Computed values

## PdNiSb4 [P21/c]
HSE06 hybrid DFT results
cell volume V: 257.1 Å³
number of formula units Z: 2

## Ti$_{2}$Ag [I4/mmm]
DFT-LDA results
unit-cell volume: 95.98 Å³
number of atoms in the cell: 6

## CsCuPo [P4/nmm]
PET-MAD-S 1.6 (machine-learned potential) results
unit cell volume: 204.5 Å³
number of formula units Z: 2

## ScZr$_{5}$GeN$_{2}$Te [Pmmn]
GGA-PBEsol results
conventional cell volume (20 atoms): 340.2 Å³

## ZnHg$_{4}$S$_{2}$Se$_{3}$ [F222]
r2SCAN meta-GGA results
unit cell volume: 1067 Å³
number of formula units Z: 4

## PbSnSSe [R3m]
MACE-MPA-0 (machine-learned potential) results
volume of the conventional unit cell (hexagonal axes): 660.7 Å³
number of formula units Z: 6

## W$_{2}$IrAl$_{2}$ [I4/mmm]
r2SCAN meta-GGA results
volume of the unit cell: 148.2 Å³
number of atoms in the cell: 10

## Hf$_{5}$Co$_{2}$Pt [I4/mcm]
r2SCAN meta-GGA results
volume of the unit cell: 575.7 Å³
number of formula units Z: 4
volume per atom: 17.99 Å³

## SnF2 [Fm-3m]
GGA-PBE results
volume of the unit cell: 201.4 Å³
number of formula units Z: 4

## CdP$_{2}$ [I4$_{1}$22]
PBE+D3 results
unit-cell volume (Z = 4): 268.7 Å³

## NbHfSTe₃ [P3m1]
vdW-DF-cx results
conventional cell volume (6 atoms): 156.6 Å³

## Li$_{4}$In$_{2}$Al$_{2}$Se$_{3}$S$_{5}$ [P1]
PET-MAD-S 1.6+D3(BJ) (machine-learned potential) results
volume of the unit cell: 352.9 Å³
number of atoms in the cell: 16

## CdZn2STeSe [Cm]
r2SCAN meta-GGA results
unit cell volume: 611.5 Å³
number of atoms in the cell: 24

## Nb$_{4}$SbSe$_{8}$ [F$\bar{4}$3m]
GGA-PBEsol results
unit cell volume (Z = 4): 1180 Å³

## LaCuOS [P4/nmm]
SevenNet-l3i5 (machine-learned potential) results
unit cell volume: 136.0 Å³
number of formula units Z: 2
volume per atom: 16.99 Å³

## cubic perovskite AgCoF$_{3}$
r²SCAN+U results
unit cell volume: 64.15 Å³
number of formula units Z: 1
volume per atom: 12.83 Å³

## Y$_{2}$RhAg [P4/mmm]
r2SCAN meta-GGA results
cell volume: 87.52 Å³
number of atoms in the cell: 4

## K$_{2}$Dy$_{4}$Cu$_{4}$Se$_{9}$ [C2/m]
r2SCAN meta-GGA results
cell volume V (Z = 2): 903.6 Å³

## Te2O5 [P21]
r²SCAN+rVV10 results
conventional cell volume (14 atoms): 192.5 Å³
volume per atom: 13.75 Å³

## GaB$_{4}$N$_{4}$Sb [Imm2]
optPBE-vdW results
unit-cell volume (20 atoms): 191.3 Å³
volume per atom: 9.563 Å³

## Ca2Sn2Bi3 [C2/m]
r²SCAN+rVV10 results
cell volume: 451.8 Å³
number of atoms in the cell: 14
volume per atom: 32.27 Å³

## PdInCl$_{7}$ [C2/m]
r²SCAN+rVV10 results
unit cell volume: 888.8 Å³
number of formula units Z: 4

## Cd$_{3}$Be$_{5}$S$_{4}$Se$_{4}$ [P3m1]
r²SCAN+D4 results
unit cell volume (Z = 1): 310.8 Å³
volume per atom: 19.43 Å³

## Fr$_{2}$ScAgCl$_{6}$ [Fm$\bar{3}$m]
HSE06 hybrid DFT results
unit-cell volume: 1198 Å³
number of formula units Z: 4

## Ti$_{10}$O$_{13}$ [C2/m]
r2SCAN meta-GGA results
unit-cell volume (46 atoms): 458.2 Å³
volume per atom: 9.960 Å³

## Mo$_{3}$VS$_{8}$ [Pmm2]
DFT-LDA results
unit-cell volume: 199.0 Å³
number of atoms in the cell: 12
volume per atom: 16.59 Å³

## InGaAlP3 [Cm]
r2SCAN meta-GGA results
unit cell volume (Z = 2): 264.4 Å³
volume per atom: 22.03 Å³

## TbCu₄Al₈ [I4/mmm]
r2SCAN meta-GGA results
unit-cell volume (26 atoms): 389.2 Å³

## AgCuGa2Se4 [I-4]
r2SCAN meta-GGA results
unit cell volume (16 atoms): 373.1 Å³

## CsMnVF$_{6}$ [P$\bar{3}$1c]
SevenNet-0 (machine-learned potential) results
unit-cell volume: 357.5 Å³
number of formula units Z: 2

## GdCu8Mg3InSi3Te4Se12 [Pm]
r2SCAN meta-GGA results
volume of the conventional unit cell (32 atoms): 765.1 Å³

## GeSi$_{5}$N$_{8}$ [I$\bar{4}$]
GGA-PBEsol results
unit cell volume: 276.6 Å³
number of formula units Z: 2